When Ca₃TaN₃ (space group Cmcm) is calculated with optB88-vdW, the volume of the unit cell is 477.7 Å³, the number of formula units Z is 4 and the volume per atom is 17.06 Å³.

When K₂LaCuNbO₇ (space group I4mm) is calculated with r²SCAN, the conventional cell volume is 330.2 Å³ and the number of atoms in the cell is 24.

We ran r2SCANh on Ba8ZnSn7O16 (space group Cm) and found that its cell volume V is 1276 Å³, its number of formula units Z is 2 and its volume per atom is 19.94 Å³.

We ran r²SCAN on half-Heusler TaPtGa and found that its cell volume (Z = 4) is 217.7 Å³.

When HfZr₂TiSO₇ (space group C2) is calculated with MACE-MPA-0+D3(BJ) (machine-learned potential), the cell volume V is 357.1 Å³, the number of formula units Z is 2 and the volume per atom is 14.88 Å³.

When HfZrMoO₆ (space group P1) is calculated with GGA-PBEsol, the conventional cell volume (Z = 1) is 99.12 Å³.

When Sr₂Pd₂Mn₂Si₃Ge (space group C2) is calculated with GGA-PBEsol, the conventional cell volume is 360.2 Å³ and the number of formula units Z is 2.

We ran GGA-PBEsol on Ru7Ir (space group Cmm2) and found that its unit-cell volume (16 atoms) is 214.4 Å³ and its volume per atom is 13.40 Å³.

When bismuth (space group I4/mcm) is calculated with r2SCAN+rVV10, the volume of the conventional unit cell (32 atoms) is 1023 Å³.

When Na₃Ag₂F₅ (space group Immm) is calculated with GGA-PBE, the unit cell volume is 285.7 Å³, the number of atoms in the cell is 20 and the volume per atom is 14.28 Å³.

We ran r²SCAN on WPd₆Ag (space group P4/mmm) and found that its unit cell volume (8 atoms) is 121.2 Å³ and its volume per atom is 15.15 Å³.

When Cs₂Sn₂O₃ (space group I2₁3) is calculated with r2SCAN+rVV10, the unit cell volume is 707.0 Å³ and the number of atoms in the cell is 28.

We ran DFT-LDA on dicalcium plumbide (space group Fm-3m) and found that its volume of the unit cell (Z = 4) is 408.2 Å³.

When K₇Na₃Cl₁₀ (space group Cmmm) is calculated with r²SCAN, the unit cell volume is 1154 Å³ and the number of formula units Z is 2.

When Ni₁₃Ir₃ (space group Amm2) is calculated with r²SCAN, the volume of the unit cell (Z = 2) is 364.5 Å³.

When Ba₂SrPt₂ (space group P4/mbm) is calculated with r²SCAN, the unit cell volume is 319.5 Å³ and the number of formula units Z is 2.